Computed values

With r²SCAN, we obtain for AuGaPdZn (F-43m, cubic) an interband ε_2 at 3 eV of 10 and an interband ε_2 at 5 eV of 5.7. Calculations on Ba5O6Sr (C2/m, monoclinic) with r²SCAN yield a low-frequency dielectric constant of 48.0. Calculations on GeRu5Ti4 (P4/mmm, tetragonal) with r²SCAN yield a product of resistivity and electron mean free path along the least favourable axis of 301 ×10⁻¹⁶ Ω m². Calculations on the 121Sb Mössbauer parameters of BiO6SbSr2 (Pn-3, cubic) with r²SCAN yield an isomer shift (IS) at the Sb site relative to InSb of 7.73 mm/s, a Sb quadrupole interaction eQV_zz of 0.05 mm/s, a V_zz at the Sb nucleus of -0.109 ×10²¹ V/m² and a η of the EFG at Sb of 0.00. Calculations on C12H16F4O4 (P-1, triclinic) with r2SCAN+rVV10 shifted to the HSE06 gap yield an energy at which direct absorption first reaches 1 per micrometre of 6.86 eV, a theoretical onset energy in excess of the band gap E_g of 0.07 eV, an energy at which direct absorption first reaches 10 per micrometre of 7.66 eV, an α_dir(589 nm) of 0.00 per μm and a theoretical maximum power conversion efficiency of a 0.5 μm thick solar cell from direct absorption of 0.0 %. With r²SCAN, we obtain for Cs4O12Pa3U (Im-3m, cubic) an energy offset ΔE to the next same-spin valence band of 1.40 eV and a ΔE to VB top of opposite spin of 1.38 eV. Calculations on InLi2Y (Fm-3m, cubic) with r²SCAN yield a ratio of absorption cross-section to particle volume for a small sphere suspended in water at wavelengths of 400 to 700 nm of 11 μm²/μm³ and a ratio of absorption cross-section to particle volume for a small sphere suspended in water at wavelengths of 700 to 1350 nm of 6.1 μm²/μm³. With r2SCAN+rVV10, we obtain for the 121Sb Mössbauer spectrum of Na2LiSb (P63/mmc) an isomer shift (IS) at the Sb site relative to InSb of 1.60 mm/s, a Sb quadrupole interaction eQV_zz of -3.10 mm/s, a V_zz at the Sb nucleus of 7.07 ×10²¹ V/m² and a η of the EFG at Sb of 0.00. Calculations on BaS4Ti (C2/c, monoclinic) with r2SCAN+rVV10 yield a V/N of 27.4 Å^3/atom. With r²SCAN, we obtain for CoTi2S4 (C2/m) a C46 of -12.5 GPa. With r2SCAN+rVV10, we obtain for NaTl4Br5 (Immm) a valence-band separation E_v1 − E_v2 of 0.20 eV. Calculations on the (101) Cs2HgO2 surface (I4/mmm, tetragonal) (top layer Cs, then O) with r2SCAN+rVV10 yield a surface energy of 0.35 J m⁻². With PET-OMat-S (machine-learned potential), we obtain for Al2Co3W (P4/mmm, tetragonal) (biaxial ε_∥ = -0.75%, (001) plane) (remark: without LO-TO splitting) a maximum zone-center phonon frequency (no LO-TO splitting) of 378 cm⁻¹. Calculations on the (112) surface of SmZn2Al2 (I4/mmm) (ending in Zn over SmAl2) with r²SCAN yield a workfunction of 3.95 eV. With SG4, we obtain for the (001) Al5NbRu6 surface (Immm, orthorhombic) (19.1 Å slab) (remark: doubtful: it includes the strain energy of another functional's geometry) a surface energy of 2.61 J m⁻². With r²SCAN, we obtain for LuO3Sc (P63/mmc, hexagonal) an enthalpy of formation of -3.80 eV per atom. With a calculation of effective masses (r2SCAN on HSE06's structure, without spin-orbit coupling), we obtain for Ba2In2O5 (Ima2) an avg. m_h* of 0.75 m_0, an effective hole mass m_h* along the direction of smallest mass of 0.43 m_0, a valence-band DOS effective mass of 1.86 m_0, an energy separation between the highest and second-highest valence bands at the VBM k-point of 0.59 eV, a minimum energy spacing between the highest and second-highest valence bands near the band edge of 0.51 eV and a depth of the highest opposite-spin valence state below the valence band maximum of 0.00 eV. With HSE06, we obtain for AuCsHgTe2 (Cmme, orthorhombic) a V/N of 39.0 Å^3/atom. With r²SCAN, we obtain for AcLaNa2Te4 (P2/m, monoclinic) a r2SCAN-calculated gap in the absence of spin-orbit effects of 1.86 eV. With SevenNet-l3i5 (machine-learned potential), we obtain for Ga2Mg2O5 (R3m, rhombohedral) a compression modulus of 147 GPa. With rVV10, we obtain for PtS8SnV2 (P2/m, monoclinic) a density ρ of 4.677 g/cm^3, an average nearest-neighbor distance of 2.428 Å, a unit-cell edge length a of 6.256 Å, a b-axis lattice constant of 3.498 Å, a lattice constant c of 10.91 Å and a ∠(a, c) of the conventional cell of 90.38 deg. Calculations on O4Tl2W (Pnma, orthorhombic) with r2SCAN, without spin-orbit coupling, at 300 K yield a DOS effective mass of electrons m_de of 1.94 m_0 and a valence-band DOS effective mass of 5.58 m_0. Calculations on Cu3Mn (Pm-3m, cubic) with r²SCAN yield a dν/dP of the highest-wavenumber mode of 3.8 cm-1/GPa, a −d ln ω_max/d ln V of 2.03, a lowest mode Grüneisen parameter γ_i, excluding modes below 50 cm-1 of 1.88 and a bulk modulus of elasticity of 136 GPa. With r2SCAN+rVV10, we obtain for C16H19N2Sb (P-1, triclinic) a distance to the convex hull of 140 meV/atom, a cohesive energy (E_coh) of 4.79 eV per atom, a density ρ of 1.73 g/cm^3 and a SOC-corrected formation energy of -0.046 eV per atom.